First-principles data

We ran vdW-DF-cx+SOC on Sn4IrCo3Mg4 (space group I-42m) and found that its net magnetic moment μ is 0.0 Bohr magnetons per atom. We ran DFT-r2SCAN on ordered Sr0.5Ca0.5Au3 (space group Pm-3) and found that its spectral reflectance R(λ) at 450 nm is 44 %, its spectral reflectance R(λ) at 550 nm is 39 %, its spectral reflectance R(λ) at 633 nm is 43 % and its spectral reflectance R(λ) at 650 nm is 45 %. When ordered Mg0.5Zn0.5Se (space group P-4m2) (carriers: electrons) is calculated with a model fitted to full electron-phonon transport (PBEsol, on bands fitted to HSE06's), the optimal orientation-averaged n-type S²σ from a model fitted to full e-ph matrix elements is 4.1 μW/(cm K²). We ran r2SCAN+SOC on PbTaP (space group P4/nmm) and found that its volume is 20 Å³/atom. When cubic SrN2O6 (111) covered by tetragonal InPS4 (100) is calculated with r2SCAN+rVV10, the ideal work of separation (W_sep) is 0.28 J/m², the shortest nearest-neighbour distance across the interface is 2.33 Å and the interfacial dipole energy is 0.22 eV. When RuGdO4 (space group Pca21) is calculated with DFT-HSE06, the average altermagnetic spin splitting (HSE06) is 0.027 eV. When ZnTi2C (space group P63/mmc) is calculated with r2SCAN with the coupling to phonons, the γ (r2SCAN, with SOC correction if any) is 6.67 mJ/(mol K²). When AuZr4N3 (space group P63/mmc) is calculated with DFT-r2SCAN, the interband part of Im ε(ω) at a photon energy of 0.5 eV is 106, the interband part of Im ε(ω) at a photon energy of 0.75 eV is 65, the interband part of Im ε(ω) at a photon energy of 1 eV is 51, the interband part of Im ε(ω) at a photon energy of 1.25 eV is 37, the interband part of Im ε(ω) at a photon energy of 1.5 eV is 24 and the interband part of Im ε(ω) at a photon energy of 2 eV is 14. When Y3PtZn3Ge2 (space group P-62m) is calculated with DFT-r2SCAN, the small-sphere absorption in water over the 400–700 nm range is 11 μm²/μm³ and the small-sphere absorption in water over the 700–1350 nm range is 5.4 μm²/μm³. We ran DFT-HSE06 on CdHg2C3N6 (space group C2/m) and found that its ρ is 6.288 g/cm^3, its avg. NN distance rNN is 1.525 Å, its cell parameter a is 6.319 Å, its lattice parameter b is 10.94 Å, its lattice constant c is 5.280 Å and its conventional-cell β is 113.5 deg. When Co3Ta4 (space group P6/mmm) is calculated with DFT-r2SCAN, the electronic DOS at the Fermi energy is 1.01 per eV per atom. When BiTeSe3 (space group P21/m) is calculated with r2SCAN with spin–orbit coupling (remark: The undoped crystal's own electrons and holes change the coefficient by 10 μV/K or more up to 10²¹ per cm³ at 300 K, up to 10²¹ at 600 K and up to 10²¹ at 900 K, and the second set's often at heavier doping and lower temperature too. Those values, of which some even have their sign reversed, hang on the overlap, and on giving electrons and holes the same relaxation time. r2SCAN can close a real gap. HSE06 gives these bands no gap), the undoped electrical conductivity over relaxation time along the best-conducting direction at 300 K is 160 ×10¹⁸ per Ω m s, the undoped electrical conductivity over relaxation time along the best-conducting direction at 600 K is 170 ×10¹⁸ per Ω m s, the undoped electrical conductivity over relaxation time along the best-conducting direction at 900 K is 180 ×10¹⁸ per Ω m s, the undoped electrical conductivity over relaxation time along the second principal axis at 300 K is 52 ×10¹⁸ per Ω m s, the undoped electrical conductivity over relaxation time along the second principal axis at 600 K is 51 ×10¹⁸ per Ω m s and the undoped electrical conductivity over relaxation time along the second principal axis at 900 K is 50 ×10¹⁸ per Ω m s. When a fluorine dopant on an oxygen site in Pt2PdMgO6 (space group Cmmm) (Wyckoff position 4j (0, 0.15, 0.5)) is calculated with r2SCAN with HSE06 band edges (remark: further charges may be stable), the 0–0 transition energy for hole capture starting from charge state 0 is 1.37 eV, the relaxation energy E_rel (hole capture, initial charge 0) is 0.53 eV, the mean phonon energy of the q → q + 1 hole-capture transition with q = 0 is 45 meV, the Huang–Rhys factor (lower bound) for hole capture in the 0 charge state is 11.7, the classical activation barrier to radiationless hole capture at a centre of charge 0 is 0.33 eV and the luminescence band maximum for radiative capture of a hole by the defect with charge 0 is 0.84 eV. We ran DFT-r2SCAN on Ba(OH)Cl (space group Pnma) and found that its Vzz(Cl) is -1.38 ×10²¹ V/m², its η of the EFG at Cl is 0.43, its magnitude of CQ(Cl) is 2.73 MHz and its Cl NQR frequency ν_NQR (highest line) is 1.41 MHz. When O vacancy in Li4SeO5 (space group C2/c) (site 8f at 0.18 0.33 0.66) is calculated with r2SCAN with HSE06 band edges (remark: further charges may be stable), the number of singly occupied orbitals in the +2 charge state is 0.00, the number of singly occupied orbitals in the +1 charge state is 1 and the number of singly occupied orbitals in the 0 charge state is 0.00. We ran DFT-r2SCAN on Ga3Ag2La2 (space group C2/m) and found that its energy width ΔE of the hyperbolic window is 0.00 eV and its ⟨ε2^inter⟩ (800–2500 nm) is 39. When PtPd9La3B2 (space group P-3m1) is calculated with DFT-r2SCAN, the ⟨V_Bader⟩(La) is 20.8 Å³, the ⟨V_Bader⟩(Pd) is 19.3 Å³, the ⟨V_Bader⟩(Pt) is 23.1 Å³ and the ⟨V_Bader⟩(B) is 6.8 Å³. We ran DFT-PBEsol on GeSi10C (space group P3m1) (-2% biaxial strain in the (0001) plane) and found that its volume is 18 Å³/atom. When ZrGaRbCl6 (space group P-31c) is calculated with r2SCAN+rVV10, the energy above hull (E_hull) is 72 meV per atom, the cohesive energy of the solid is 3.88 eV per atom and the ρ is 2.65 g/cm^3. When SnLaSb2 (space group C2221) is calculated with r2SCAN+rVV10 (remark: elastically unstable), the ρ is 7.00 g/cm^3. We ran r2SCAN with spin–orbit coupling on electrons in Ag2SnTe2S (space group Cmc21) (remark: The undoped crystal's own electrons and holes change the coefficient by 10 μV/K or more up to 10¹⁸ per cm³ at 300 K, up to 10¹⁹ at 600 K and up to 10¹⁹ at 900 K, and the second set's often at heavier doping and lower temperature too. Those values hang on the gap, and on giving electrons and holes the same relaxation time. r2SCAN usually makes a gap too narrow. HSE06 gives these bands a gap of 0.52 eV) and found that its maximum power factor per unit relaxation time (PF/τ) at 300 K is 6.8 ×10¹⁰ W/(m K² s), its maximum power factor per unit relaxation time (PF/τ) at 600 K is 13 ×10¹⁰ W/(m K² s) and its maximum power factor per unit relaxation time (PF/τ) at 900 K is 17 ×10¹⁰ W/(m K² s). We ran HSE06 with spin–orbit coupling on positive charge carriers (holes) in VLiCs2S4 (space group Fddd) and found that its maximum power factor per unit relaxation time (PF/τ) at 300 K is 8.6 ×10¹⁰ W/(m K² s), its maximum power factor per unit relaxation time (PF/τ) at 600 K is 15 ×10¹⁰ W/(m K² s) and its maximum power factor per unit relaxation time (PF/τ) at 900 K is 19 ×10¹⁰ W/(m K² s). When Tm on Ba's site in Ba2TmNbO6 (space group Fm-3m) is calculated with DD-RSH-CAM (remark: further charges may be stable; 4f levels left out), the (+/0) defect level above the top of the valence band is 4.72 eV and the (+/0) defect level below the bottom of the conduction band is 0.90 eV. When Ti5HfN6 (space group C2/m) is calculated with DFT-r2SCAN, the elastic shear modulus is 186 GPa, the Young's modulus is 458 GPa, the negative ratio of transverse to axial strain is 0.23, the ρ is 7.03 g/cm^3, the B is 287 GPa and the universal elastic anisotropy index is 0.12. We ran r2SCAN with spin–orbit coupling on SnPdZr (space group F-43m) (remark: The undoped crystal's own electrons and holes change the coefficient by 10 μV/K or more up to 10¹⁹ per cm³ at 600 K and up to 10²⁰ at 900 K, and the second set's often at heavier doping and lower temperature too. Those values, of which some even have their sign reversed, hang on the gap, and on giving electrons and holes the same relaxation time. HSE06 gives these bands a gap of 0.63 eV) and found that its S_undoped(300 K) is -228 uV/K, its S_undoped(600 K) is -126 uV/K and its S_undoped(900 K) is -87 uV/K. When NaRbFrSb (space group P-3m1) is calculated with r2SCAN+rVV10, the mh (∥ ab) is 3.1 m_0 and the hole mass parallel to the c-axis is 3.5 m_0. We ran DFT-r2SCAN on Nb2LaLi2O7 (space group I4/mmm) and found that its elastic shear modulus is 69 GPa and its Young's modulus is 171 GPa. We ran r2SCAN with HSE06 band edges on a zirconium dopant on an yttrium site in trigonal Y2O2S and found that its number of singly occupied orbitals in the +1 charge state is 0.00, its number of singly occupied orbitals in the 0 charge state is 1 and its number of singly occupied orbitals in the -1 charge state is 0.00. We ran PET-OMat-S (machine-learned potential) on GaHg2CuTe3S (space group Cm) and found that its E_f is -0.2 eV per atom. When GaPt6Ba2As (space group R-3m) is calculated with DFT-r2SCAN, the resistivity × MFP, worst axis is 119 ×10⁻¹⁶ Ω m². We ran MACE-MPA-0+D3(BJ) (machine-learned potential) on Tl4Ca2SrO9 (space group R32) and found that its volume is 16 Å³/atom. When a rubidium-on-samarium antisite in β-Mo2SmRbO8 is calculated with r2SCAN with HSE06 band edges (remark: further charges may be stable; 4f levels left out), the (-/2-) defect level above the top of the valence band is 2.37 eV and the (-/2-) defect level below the bottom of the conduction band is 2.74 eV.